DFT results

1. K2TeI2Cl4 (I4/m): r2SCAN+rVV10 quadrupole coupling size (Cl) 32.8 MHz, highest NQR line (Cl) 16.4 MHz
2. C14H13ClN2PdS (P-1): r2SCAN+rVV10 quadrupole coupling size (Cl) 30.1 MHz, highest NQR line (Cl) 15.4 MHz
3. Cu10ZnAl6 (P-31m, trigonal): DFT (r2SCAN) quadrupole coupling size (Al) 4.66 MHz, highest NQR line (Al) 1.30 MHz
4. La3Mg2Ag3 (P63/mcm, hexagonal): DFT (r2SCAN) quadrupole coupling size (Mg) 0.415 MHz, highest NQR line (Mg) 0.124 MHz, field gradient Vzz (Ag) 8.72 ×10²¹ V/m², field gradient's asymmetry (Ag) 0.31
5. KReOBr4 (C2/m, monoclinic): r2SCAN+rVV10 quadrupole coupling size (Re) 1746 MHz, highest NQR line (Re) 523 MHz, field gradient Vzz (O) 1.78 ×10²¹ V/m², field gradient's asymmetry (O) 0.16, quadrupole coupling size (O) 1.10 MHz, highest NQR line (O) 0.328 MHz
6. Sr3Ga3Ge2NbO14 (P321): DFT (r2SCAN) quadrupole coupling size (Ga) 24.0 MHz, highest NQR line (Ga) 12.0 MHz, field gradient Vzz (Ge) -6.84 ×10²¹ V/m², field gradient's asymmetry (Ge) 0.00, quadrupole coupling size (Ge) 32.4 MHz, highest NQR line (Ge) 5.40 MHz
7. CuMnP2S6 (C2, monoclinic): r2SCAN+rVV10 quadrupole coupling size (Mn) 15.7 MHz, highest NQR line (Mn) 4.44 MHz, field gradient Vzz (P) -1.39 ×10²¹ V/m², field gradient's asymmetry (P) 0.87
8. Mn2Ni3Zn (P4/mmm, tetragonal): DFT (r2SCAN) quadrupole coupling size (Zn) 3.71 MHz, highest NQR line (Zn) 1.11 MHz
9. Lu13Ni6In (R-3m, rhombohedral): DFT (r2SCAN) quadrupole coupling size (In) 23.1 MHz, highest NQR line (In) 3.85 MHz
10. zirconium nitride (P63/mmc, hexagonal): DFT (r2SCAN) quadrupole coupling size (N) 0.703 MHz, highest NQR line (N) 0.527 MHz
11. Cu2ZrSe2S (C2/m, monoclinic): DFT (r2SCAN) quadrupole coupling size (S) 8.27 MHz, highest NQR line (S) 4.37 MHz
12. CaAl2 (Imma, orthorhombic): DFT (r2SCAN) quadrupole coupling size (Al) 3.50 MHz, highest NQR line (Al) 1.03 MHz
13. NaBiWTeO8 (I-4, tetragonal): DFT (r2SCAN) quadrupole coupling size (Bi) 0.675 MHz, highest NQR line (Bi) 0.112 MHz, field gradient Vzz (W) 6.75 ×10²¹ V/m², field gradient's asymmetry (W) 0.00, field gradient Vzz (Te) 7.59 ×10²¹ V/m², field gradient's asymmetry (Te) 0.00
14. LaMg9Al2 (I41/amd, tetragonal): DFT (r2SCAN) quadrupole coupling size (Al) 3.99 MHz, highest NQR line (Al) 1.08 MHz
15. Ba2LaGaS5 (Cmc21, orthorhombic): r2SCAN+rVV10 quadrupole coupling size (Ga) 25.8 MHz, highest NQR line (Ga) 12.9 MHz
16. CuTi2O2(PO4)2 (P21/c, monoclinic): DFT (r2SCAN) quadrupole coupling size (Ti) 19.6 MHz, highest NQR line (Ti) 3.93 MHz, field gradient Vzz (P) 1.83 ×10²¹ V/m², field gradient's asymmetry (P) 0.53